Calculated properties

Calculations on phenakite-type ZnLiPO4 with r²SCAN yield a nearest neighbours (P–O) of 1.54 Å, a nearest neighbours (Li–O) of 1.91 Å and a nearest neighbours (Zn–O) of 1.93 Å.

With HSE, we obtain for Sn12GdSr2KO16 in P3, No. 143 a computed band gap of 2.44 eV.

With r²SCAN+U ΔSCF, scaled to measurement, we obtain for LaAlSi2S6 in R3 an estimated energy of Ce³⁺'s lowest 4f-5d absorption of 2.47 eV.

Calculations on InPd5S in P4/mmm, No. 123 with r²SCAN yield a plasma energy of 3.2 eV, a root mean square Fermi speed of 0.36 ×10⁶ m/s, a coupling weighted logarithmic mean phonon energy of 15 meV, a coupling weighted root mean square phonon energy of 20 meV, a lambda times mean square phonon energy of 140 meV² and a phonon energy below which half of lambda lies of 15 meV.

With r²SCAN+rVV10, we obtain for Rb2Na2HgAs2 in R-3m a mean electron effective mass of 0.27 m_e.

With r²SCAN, we obtain for CrMo2VO6 in R3, No. 146 (pressure: 8 GPa) a density of states within about 0.2 eV of the Fermi level of 0.422 states/eV per atom.

Calculations on a Sb substitutional on Te (Sb_Te) (site 4 of 4) in TiGeTe4 in Cmc2_1, No. 36 (substitution level 1/24) with DFT-LDA yield a computed gap between filled and empty levels of 0.000 eV.

With r²SCAN+D3(BJ), we obtain for ordered GaTe0.5Se0.5 in P6_3mc, No. 186 (ε_biax = +1.6% in the (0001) plane, all other strains zero) a lowest optical phonon at the zone centre (negative if imaginary) of 15.93 cm⁻¹.

With HSE06 + spin-orbit coupling, we obtain for holes in the valence band of Ca6Se5S in C2/m, No. 12 a Seebeck coefficient at 300 K (doping 1e+18 per cm³) of 484 μV/K, a Seebeck coefficient at 300 K (doping 1e+19 per cm³) of 288 μV/K, a Seebeck coefficient at 300 K (doping 1e+20 per cm³) of 116 μV/K and a Seebeck coefficient at 300 K (doping 1e+21 per cm³) of 34 μV/K.

With r²SCAN+U+rVV10, we obtain for NbCrI6 in Cm, No. 8 an electron mass (at 20° from [101]) of 1.8 m_e, an electron mass (at 22° from c) of 3.2 m_e and an electron mass (along b) of 4.0 m_e.

With r²SCAN, we obtain for Sn2CaBa3O9 in P-3m1, No. 164 a states at Fermi level with spin-orbit coupling of 0.44 per eV per atom.

Calculations on CuSmSb2 in P4/nmm, No. 129 with r²SCAN yield a permittivity at 633 nm (ε1) of 4.8 and a permittivity at 633 nm (ε2) of 17.

Calculations on Al2GeO4 in Ama2 with HSE yield an electronic permittivity of 3.03, a refractive index of 1.74, a birefringence of 0.108, a reflectance below the gap of 0.073 and an electronic polarisability of 9.28 Å³ per formula unit.

With r²SCAN, we obtain for Sn2AgBa in Cmcm, No. 63 a unscreened plasma energy of free electrons of 4.18 eV, a least unscreened plasma energy over polarisations of 1.86 eV, a lowest plasmon of 10.71 eV, a sunlight absorbed by an opaque piece of 47 %, a daylight through a 10 nm film of 32 % and a width of hyperbolic range of 0.00 eV.

Calculations on CrS2 in Fd-3m, No. 227 with r²SCAN yield an interband ε2 (0.5 eV) of 56, an interband ε2 (0.75 eV) of 26, an interband ε2 (1 eV) of 9.5, an interband ε2 (1.25 eV) of 6.3, an interband ε2 (1.5 eV) of 5.1 and an interband ε2 (2 eV) of 4.5.

Calculations on the AlSrB3O7(110) surface in Cmme, No. 67 (top layer half a layer of BO, then O) with r²SCAN yield an outer atoms move out from slab middle (B) of -0.13 Å and an outer atoms move out from slab middle (O) of -0.82 Å.

Calculations on Ag2AcBS4 in I222, No. 23 ([100] axis strained uniaxially by -1.2%) with r²SCAN yield an energy relative to the unstrained cell of 0.658 meV/atom and a uniaxial stress, positive in tension of -0.880 GPa.

With TM, we obtain for MnNi2 in P-3m1, No. 164 (remark: not the ground state; doubtful) a volume of 11.2 Å³/atom.

Calculations on FeZr10Sb5 in I422, No. 97 with r²SCAN yield a formation energy of -0.70 eV/atom.

Calculations on the Ti3Mg4O10(010) surface in Pbca, No. 61 with r²SCAN yield a surface energy of 1.21 J/m2.

With r²SCAN, we obtain for Zn3Au4 in I4/mmm, No. 139 a colour CIELAB (L*) of 91, a colour CIELAB (a*) of -1, a colour CIELAB (b*) of 9 and a colour CIELAB (C*) of 9.

With r²SCAN, we obtain for Ga2Ag6Sr in P4/mmm, No. 123 an interband ε2 (3 eV) of 4.1 and an interband ε2 (5 eV) of 4.3.

With r²SCAN, we obtain for Sn11Co7NiSb2Te11 in P-1, No. 2 a computed band gap of 0.00 eV.

With GGA-PBEsol, we obtain for SnAl3Co4 in P4/mmm, No. 123 (remark: without LO-TO splitting) a highest zone-center phonon frequency of 406 cm-1.